First-principles data

| Compound | Space group | System | Method | Remark | Result |
|---|---|---|---|---|---|
| intermetallic Mg$_{8}$RhIn$_{2}$ | Immm | - | DFT-r2SCAN | - | states at the Fermi level per eV per atom of its element (Rh 4d) 0.19; states at the Fermi level per eV per atom of its element (In 5s) 0.043; states at the Fermi level per eV per atom of its element (In 5p) 0.63 |
| MgGeN$_{2}$ | R3m | - | AM05 | - | energy of formation -0.49 eV per atom |
| zinc phosphide Zn$_{7}$P$_{10}$ | Fdd2 | oxygen incorporated on the phosphorus sublattice, site multiplicity 16, Wyckoff letter b, coordinates 0.08, 0.25, 0.21 | DFT-HSE06 | - | transition level above valence band (+1/-1) 1.59 eV; transition level below conduction band (+1/-1) 0.53 eV |
| sodium zinc cobalt fluoride NaZnCo$_{2}$F$_{8}$ | Cmmm | - | r2SCAN+U | - | electron mass (along c) 15 m_e; electron mass (along a) 16 m_e |
| sodium manganese indium chloride NaMn$_{2}$InCl$_{6}$ | C2/c | - | r2SCAN+U+rVV10 | - | energy above hull 80 meV/atom; density 2.89 g/cm³ |
| potassium silver fluoride K$_{2}$AgF$_{3}$ | Immm | - | r2SCAN shifted to the HSE06 gap | - | refractive index at 589 nm (along a) 1.52; refractive index at 589 nm (along b) 1.54; refractive index at 589 nm (along c) 1.52 |
| Fd-3m Ge(110) on P-4m2 AlInP2(112) [zincblende (110)], fit 2 | - | - | r2SCAN+rVV10 | - | work of separation 2.15 J/m²; shortest distance across 2.36 Å; interface dipole 0.21 eV |
| intermetallic Sr$_{2}$Cu$_{2}$Zn$_{3}$ | C2/m | - | DFT-r2SCAN | - | absorption of a small sphere in water (400 to 700 nm) 26 μm²/μm³; absorption of a small sphere in water (700 to 1350 nm) 5.3 μm²/μm³ |
| barium neptunium ruthenium oxide Ba$_{2}$NpRuO$_{6}$ | Fm$\bar{3}$m | - | DFT-r2SCAN | - | magnetisation 0.081 T |
| δ-GeS$_{2}$ | I4$_{1}$/acd | aluminum incorporated on the germanium sublattice | r2SCAN+rVV10 with HSE06 band edges | further charges may be stable | transition level above valence band (0/-1) 1.01 eV; transition level below conduction band (0/-1) 2.34 eV |
| intermetallic ScV$_{2}$Al$_{4}$ | I4/mmm | - | DFT-r2SCAN | - | electrons per atom (filled shells, Sc 3d) 1.9; band centre from the Fermi level (filled shells, Sc 3d) -1.68 eV; electrons per atom (filled shells, V 3d) 4.0; band centre from the Fermi level (filled shells, V 3d) -1.48 eV; electrons per atom (filled shells, Al 3p) 2.4; band centre from the Fermi level (filled shells, Al 3p) -3.08 eV |
| barium molybdenum oxide Ba$_{5}$Mo$_{2}$O$_{10}$ | Cc | - | r2SCAN+U | - | elastic constant (C11) 108 GPa; elastic constant (C12) 49.9 GPa; elastic constant (C13) 56.8 GPa; elastic constant (C22) 106 GPa; elastic constant (C23) 63.6 GPa; elastic constant (C33) 164 GPa |
| intermetallic SrIr$_{2}$CuGa$_{4}$ | R$\bar{3}$m | - | DFT-r2SCAN | - | quadrupole coupling size (Cu) 1.97 MHz; highest NQR line (Cu) 0.984 MHz |
| CdS$_{1-x}$Te$_{x}$ (x = 0.0625)/Cd$_{0.6875}$Mg$_{0.3125}$S$_{0.625}$Se$_{0.375}$, (001) orientation, at the in-plane lattice constant of InP | - | - | HSE06+SOC | - | electron barrier from the first layer into the second 0.298 eV; hole barrier from the first layer into the second 0.219 eV; calculated first layer's gap 1.790 eV; calculated second layer's gap 2.306 eV |
| amorphous SiO$_{2}$-MgO-Al$_{2}$O$_{3}$-ZrO$_{2}$ (24 mol% MgO, 16.4 mol% ZrO$_{2}$ and 9.3 mol% Al$_{2}$O$_{3}$, balance SiO$_{2}$) | - | - | r2SCAN+rVV10 | a learned potential made the glass; this method failed its lab check; its conductivities tend to be low | Allen-Feldman thermal conductivity at 300 K 0.924 W/(m K); thermal diffusivity at 300 K 0.436 mm²/s |
| stannite-type Cu$_{2}$CdSiTe$_{4}$ | - | - | DFT-HSE06 | - | calculated band gap 1.31 eV |